Calculated properties

Hg3Mg3Ca2Sb (P6_3/mcm, hexagonal) by r²SCAN => magnetic moment 0.00 μB/formula unit
Ta3LuO9 (P2_1/m, monoclinic) by r2SCAN+rVV10 => magnetic moment 0.00 μB/formula unit
Rh2Ni2Cu3 (C2/m) by BEEF-vdW (remark: another spin order may be lower) => magnetic moment 2.43 μB/formula unit
rubidium lead trichloride (RbPbCl3) (Pnma, orthorhombic) by GGA-PBEsol => magnetic moment 0.00 μB/formula unit
Mo4Cr2O9 (P-3c1, trigonal) by r2SCAN+U => magnetic moment 0.00 μB/formula unit
IrCoMg (Cmcm, orthorhombic) by r²SCAN => magnetic moment 0.00 μB/formula unit
Sr2FeB2O6 (C2/m, monoclinic) by r2SCAN+U => magnetic moment 0.00 μB/formula unit
WTiS2Te2 (P-6m2) by PBE+D3(BJ) => magnetic moment 0.37 μB/formula unit